DFT results

crystal	space group	system	theory	remark	result
CdPb$_2$S$_3$	Immm	-	r2SCAN	without LO-TO splitting	highest zone-center phonon 235 cm-1
Sr$_{0.5}$Ba$_{0.5}$Bi$_2$Ta$_2$O$_9$	I4/mmm	disordered solid solution	HSE06	The cell didn't keep the structure that is given, since the atoms of one kind of site moved 0.47 Å together, so its values are those of a distorted form	theoretical band gap 3.71 eV
BaPRhSr	Amm2	-	r2SCAN+rVV10	-	volume 26.5 Å³/atom
Se$_2$W	P-6m2	n-type conduction	HSE06+SOC	-	Seebeck coefficient at 900 K (doping 1e+18 per cm³) -711 μV/K; Seebeck coefficient at 900 K (doping 1e+19 per cm³) -514 μV/K; Seebeck coefficient at 900 K (doping 1e+20 per cm³) -322 μV/K; Seebeck coefficient at 900 K (doping 1e+21 per cm³) -161 μV/K
Bi$_2$Hf$_3$Pd$_4$Sb$_2$	I-42m	-	r2SCAN	-	electrons per atom (filled shells, Bi 6p) 3.6; band centre from the valence band top (filled shells, Bi 6p) -2.77 eV; electrons per atom (filled shells, Sb 5s) 1.5; band centre from the valence band top (filled shells, Sb 5s) -10.04 eV; electrons per atom (filled shells, Sb 5p) 3.6; band centre from the valence band top (filled shells, Sb 5p) -3.41 eV
Y3Ru2Ge7	Cmmm	-	r2SCAN	-	resistivity times mean free path along worst axis 50.3 ×10⁻¹⁶ Ω m²
La$_2$O$_5$PdRa	P4/mbm	-	r2SCAN shifted to the HSE06 gap	-	refractive index at 589 nm (across c) 2.20; refractive index at 589 nm (along c) 2.26
AsBi$_2$Sc$_4$Te	Cmmm	-	MS1	-	formation energy -1.04 eV/atom
N$_6$Sc$_5$Y	C2/m	point defect $\mathrm{N_{i}}$, growth conditions giving the lowest defect formation energy	r2SCAN with HSE06 band edges	further charges may be stable	formation energy with Fermi level at valence band top (charge +3) 3.62 eV; formation energy with Fermi level at valence band top (charge +2) 3.60 eV; formation energy with Fermi level at valence band top (charge +1) 3.68 eV; formation energy with Fermi level at valence band top (charge 0) 4.21 eV; formation energy with Fermi level at valence band top (charge -1) 4.58 eV
NaO$_6$PbTi$_2$	C2/c	-	r2SCAN	-	interband ε2 (3 eV) 1.3; interband ε2 (5 eV) 4.0
Mg$_3$O$_4$Zn	Pm-3m	-	r2SCAN+rVV10	-	magnetic moment 0.00 μB/atom
rutile GeO$_2$	P4$_2$/mnm	($\mathrm{N_{O}}$–$\mathrm{N_{O}}$) defect complex	PBE0	the host may rearrange around N_O–N_O(+4); the host may rearrange around N_O(+4)	binding energy (positive if they attract) (N_O(0) + N_O(+4) → N_O–N_O(+4)) 3.03 eV